1. Co (0001)/corundum-structured In2O3 (01−12): r²SCAN+rVV10 (remark: this method failed a lab check: a work of adhesion's change between two substrates) work of separation 2.04 J/m^2, adhesion work (no more than twice the surface energy of the metal) 2.04 J/m^2, wetting angle 102 °
2. rhombohedral FeBO3 (10-14)/orthorhombic Al2TiO5 (010): r²SCAN+rVV10 work of separation 0.957 J/m^2, minimum distance across the interface d_min 1.90 angstrom, interfacial dipole -0.538 eV
3. cubic CdF2 (111)/TiO2 (110) [P4_2/mnm], coincidence cell 2: r²SCAN+rVV10 work of separation 1.07 J/m^2, minimum distance across the interface d_min 1.97 angstrom, interfacial dipole -0.0195 eV
4. P4/nmm BiOBr(001) on F-43m GaAs(100): r²SCAN+rVV10 work of separation 0.396 J/m^2, minimum distance across the interface d_min 3.04 angstrom, interfacial dipole -0.0647 eV
5. orthorhombic Sr3Sn2O7 (100)/monoclinic La2Si2O7 (001): r²SCAN+rVV10 work of separation 0.93 J/m^2, minimum distance across the interface d_min 1.89 angstrom, interfacial dipole -1.52 eV
6. Ba(110) on B-ended ScB2(0001) (aluminium diboride structure): r²SCAN+rVV10 work of separation 2.99 J/m^2, adhesion work (no more than twice the surface energy of the metal) 0.80 J/m^2, wetting angle 0 °, separation between the metal and substrate slabs 2.29 angstrom
7. Cmcm Ta3N5(110) on Cm ScAl3N4(010) [wurtzite (11-20)]: r²SCAN+rVV10 work of separation 1.95 J/m^2, minimum distance across the interface d_min 1.86 angstrom, interfacial dipole 1.37 eV
8. hexagonal Ti2AlC (0001)/monoclinic SrAl4O7 (100): r²SCAN+rVV10 (remark: this method failed a lab check: work of separation) work of separation 2.02 J/m^2
9. face-centered cubic Au (111)/scheelite-type SrZnF4 (101): r²SCAN+rVV10 (remark: this method failed a lab check: work of separation) work of separation 0.573 J/m^2
10. orthorhombic Pt3Ge2 (100)/3C-Ag (111): r²SCAN+rVV10 work of separation 2.53 J/m^2, minimum distance across the interface d_min 2.64 angstrom, contact potential difference 0.595 eV
11. cubic Co2MnSi (111)/rhombohedral YOF (0001): r²SCAN+rVV10 (remark: this method failed a lab check: work of separation) work of separation 1.09 J/m^2
12. Al3Sc (111)/C49-structured TiSi2 (111): r²SCAN+rVV10 work of separation 2.19 J/m^2, adhesion work (no more than twice the surface energy of the metal) 2.19 J/m^2, wetting angle 63 °, separation between the metal and substrate slabs 1.85 angstrom
13. hexagonal Ti (0001)/cubic ScS (100): r²SCAN+rVV10 work of separation 2.38 J/m^2, minimum distance across the interface d_min 2.52 angstrom, contact potential difference 1.89 eV
14. high-temperature BaGeO3 (001)/tetragonal Bi2O2Te (112): r²SCAN+rVV10 work of separation 0.70 J/m^2, minimum distance across the interface d_min 2.34 angstrom, interfacial dipole -1.44 eV
15. rhombohedral PdCoO2 (01-12)/cubic CoGa (110): r²SCAN+rVV10 work of separation 2.29 J/m^2, minimum distance across the interface d_min 1.89 angstrom, contact potential difference 0.10 eV
16. hexagonal Zr5Si3 (10-10)/cubic Laves phase YRh2 (100): r²SCAN+rVV10 work of separation 3.75 J/m^2, minimum distance across the interface d_min 2.41 angstrom, contact potential difference 0.136 eV